Simulation summary

Calculations on CsRb2Tl3F6 (space group C2/m) with DFT (r2SCAN) yield an occupation n_6p per Tl atom of 0.5, a thallium 6p band centre (filled states only, valence band top at zero) of -2.61 eV, an occupation n_2p per F atom of 5.7 and a fluorine 2p band centre (filled states only, valence band top at zero) of -2.02 eV.

Calculations on RbAuP (space group Cmce) with r2SCAN+rVV10 yield an occupation n_4p per Rb atom of 6.0, a rubidium 4p band centre (filled states only, valence band top at zero) of -11.94 eV, an occupation n_5d per Au atom of 9.7, a gold 5d band centre (filled states only, valence band top at zero) of -4.24 eV, an occupation n_3p per P atom of 4.0 and a phosphorus 3p band centre (filled states only, valence band top at zero) of -3.07 eV.

Calculations on Ba$_{2}$BiCu$_{3}$O$_{6}$ (space group P4/mmm) with r2SCAN+U yield an occupation n_5p per Ba atom of 5.9, a barium 5p band centre (filled states only, valence band top at zero) of -11.47 eV, an occupation n_6s per Bi atom of 1.9, a bismuth 6s band centre (filled states only, valence band top at zero) of -8.73 eV, an occupation n_6p per Bi atom of 1.3 and a bismuth 6p band centre (filled states only, valence band top at zero) of -4.17 eV.

With r2SCAN+rVV10, we obtain for UScPo$_{3}$ (space group Cmcm) an occupation n_6d per U atom of 2.1, a centre of gravity of the occupied U 6d states with respect to the Fermi energy of -3.45 eV, an occupation n_5f per U atom of 3.2, a centre of gravity of the occupied U 5f states with respect to the Fermi energy of -0.55 eV, an occupation n_3d per Sc atom of 1.7 and a centre of gravity of the occupied Sc 3d states with respect to the Fermi energy of -2.68 eV.

Calculations on RhPd3Cu2 (space group P4/mmm) with DFT (r2SCAN) yield an occupation n_4d per Rh atom of 8.2, a centre of gravity of the occupied Rh 4d states with respect to the Fermi energy of -2.62 eV, an occupation n_4d per Pd atom of 9.4, a centre of gravity of the occupied Pd 4d states with respect to the Fermi energy of -2.80 eV, an occupation n_3d per Cu atom of 9.8 and a centre of gravity of the occupied Cu 3d states with respect to the Fermi energy of -2.19 eV.

With DFT (r2SCAN), we obtain for TlSiF$_{5}$ (space group Imm2) an occupation n_2p per F atom of 5.6 and a fluorine 2p band centre (filled states only, valence band top at zero) of -3.17 eV.

Calculations on Rb$_{2}$KInH$_{6}$ (space group Fm$\bar{3}$m) with DFT (r2SCAN) yield an occupation n_4p per Rb atom of 6.0, a rubidium 4p band centre (filled states only, valence band top at zero) of -10.95 eV, an occupation n_3p per K atom of 6.0, a potassium 3p band centre (filled states only, valence band top at zero) of -13.22 eV, an occupation n_5s per In atom of 0.9 and an indium 5s band centre (filled states only, valence band top at zero) of -5.82 eV.

Calculations on NaTlTeBr$_{6}$ (space group P$\bar{3}$1c) with r2SCAN+rVV10 yield an occupation n_4p per Br atom of 5.4 and a bromine 4p band centre (filled states only, valence band top at zero) of -1.99 eV.

Calculations on MgCrSF$_{5}$ (space group P1) with r2SCAN+U yield an occupation n_3d per Cr atom of 3.8, a chromium 3d band centre (filled states only, valence band top at zero) of -3.61 eV, an occupation n_3p per S atom of 3.9, a sulfur 3p band centre (filled states only, valence band top at zero) of -2.55 eV, an occupation n_2p per F atom of 5.7 and a fluorine 2p band centre (filled states only, valence band top at zero) of -4.99 eV.

Calculations on MnPd$_{12}$Cu$_{3}$ (space group P4/mmm) with DFT (r2SCAN) yield an occupation n_3d per Mn atom of 5.4, a centre of gravity of the occupied Mn 3d states with respect to the Fermi energy of -2.91 eV, an occupation n_4d per Pd atom of 9.3, a centre of gravity of the occupied Pd 4d states with respect to the Fermi energy of -2.68 eV, an occupation n_3d per Cu atom of 9.8 and a centre of gravity of the occupied Cu 3d states with respect to the Fermi energy of -2.06 eV.

Calculations on (NH$_{4}$)$_{2}$InF$_{5}$ (space group C2/c) with r2SCAN+rVV10 yield an occupation n_2p per N atom of 4.2, a nitrogen 2p band centre (filled states only, valence band top at zero) of -5.08 eV, an occupation n_1s per H atom of 0.4, a hydrogen 1s band centre (filled states only, valence band top at zero) of -5.20 eV, an occupation n_5s per In atom of 0.4 and an indium 5s band centre (filled states only, valence band top at zero) of -3.71 eV.

Calculations on VIr$_{3}$ (space group Pm$\bar{3}$m) with DFT (r2SCAN) yield an occupation n_3d per V atom of 3.8, a centre of gravity of the occupied V 3d states with respect to the Fermi energy of -2.78 eV, an occupation n_5d per Ir atom of 7.9 and a centre of gravity of the occupied Ir 5d states with respect to the Fermi energy of -3.83 eV.

With DFT (r2SCAN), we obtain for LiMg6ScO8 (space group P4/mmm) an occupation n_3d per Sc atom of 1.3, a scandium 3d band centre (filled states only, valence band top at zero) of -2.79 eV, an occupation n_2p per O atom of 5.4 and an oxygen 2p band centre (filled states only, valence band top at zero) of -1.95 eV.

With DFT (r2SCAN), we obtain for Li$_{3}$Tl$_{3}$PtO$_{8}$ (space group R$\bar{3}$m) an occupation n_2p per O atom of 5.0 and an oxygen 2p band centre (filled states only, valence band top at zero) of -2.72 eV.

With DFT (r2SCAN), we obtain for YCo$_{2}$Al$_{3}$ (space group P6/mmm) an occupation n_4d per Y atom of 2.1, a centre of gravity of the occupied Y 4d states with respect to the Fermi energy of -2.43 eV, an occupation n_3d per Co atom of 8.0, a centre of gravity of the occupied Co 3d states with respect to the Fermi energy of -1.71 eV, an occupation n_3p per Al atom of 2.4 and a centre of gravity of the occupied Al 3p states with respect to the Fermi energy of -3.32 eV.

Calculations on K$_{2}$NpIr$_{3}$O$_{12}$ (space group R$\bar{3}$m) with DFT (r2SCAN) yield an occupation n_3p per K atom of 6.0, a centre of gravity of the occupied K 3p states with respect to the Fermi energy of -13.16 eV, an occupation n_6d per Np atom of 1.6, a centre of gravity of the occupied Np 6d states with respect to the Fermi energy of -4.33 eV, an occupation n_5f per Np atom of 3.6 and a centre of gravity of the occupied Np 5f states with respect to the Fermi energy of -1.94 eV.

With r2SCAN+rVV10, we obtain for FrK$_{5}$Br$_{6}$ (space group C2/m) an occupation n_3p per K atom of 6.0, a potassium 3p band centre (filled states only, valence band top at zero) of -11.58 eV, an occupation n_4p per Br atom of 5.8 and a bromine 4p band centre (filled states only, valence band top at zero) of -0.51 eV.

With DFT (r2SCAN), we obtain for LiPuAs$_{2}$ (space group Pm) an occupation n_6d per Pu atom of 2.3, an occupation n_5f per Pu atom of 5.3, a centre of gravity of the occupied Pu 5f states with respect to the Fermi energy of -1.13 eV, an occupation n_4s per As atom of 1.5, a centre of gravity of the occupied As 4s states with respect to the Fermi energy of -10.41 eV and an occupation n_4p per As atom of 3.6.

With DFT (r2SCAN), we obtain for Ta$_{2}$Nb$_{3}$Mo$_{2}$ (space group C2/m) an occupation n_5d per Ta atom of 3.9, a centre of gravity of the occupied Ta 5d states with respect to the Fermi energy of -1.90 eV, an occupation n_4d per Nb atom of 4.2, a centre of gravity of the occupied Nb 4d states with respect to the Fermi energy of -1.86 eV, an occupation n_4d per Mo atom of 5.3 and a centre of gravity of the occupied Mo 4d states with respect to the Fermi energy of -2.01 eV.

With DFT (r2SCAN), we obtain for WMn$_{8}$Ru$_{3}$ (space group P3m1) an occupation n_5d per W atom of 5.1, a centre of gravity of the occupied W 5d states with respect to the Fermi energy of -2.70 eV, an occupation n_3d per Mn atom of 5.7, a centre of gravity of the occupied Mn 3d states with respect to the Fermi energy of -2.85 eV, an occupation n_4d per Ru atom of 7.4 and a centre of gravity of the occupied Ru 4d states with respect to the Fermi energy of -2.71 eV.

With r2SCAN+rVV10, we obtain for Sr$_{3}$MgBr$_{8}$ (space group C222) an occupation n_4p per Br atom of 5.8 and a bromine 4p band centre (filled states only, valence band top at zero) of -1.01 eV.

With r2SCAN+rVV10, we obtain for Rb$_{5}$AuSb$_{2}$ (space group R$\bar{3}$m) an occupation n_5p per Sb atom of 4.6 and an antimony 5p band centre (filled states only, valence band top at zero) of -0.88 eV.

With DFT (r2SCAN), we obtain for Sc$_{2}$ReSi$_{2}$ (space group P4/mbm) an occupation n_3d per Sc atom of 1.9, a centre of gravity of the occupied Sc 3d states with respect to the Fermi energy of -2.14 eV, an occupation n_5d per Re atom of 6.2, a centre of gravity of the occupied Re 5d states with respect to the Fermi energy of -1.99 eV, an occupation n_3p per Si atom of 3.1 and a centre of gravity of the occupied Si 3p states with respect to the Fermi energy of -3.21 eV.

With DFT (r2SCAN), we obtain for HfZr2Pd4Sb4 (space group Pm) an occupation n_5s per Sb atom of 1.5, a centre of gravity of the occupied Sb 5s states with respect to the Fermi energy of -10.31 eV, an occupation n_5p per Sb atom of 3.6 and a centre of gravity of the occupied Sb 5p states with respect to the Fermi energy of -3.72 eV.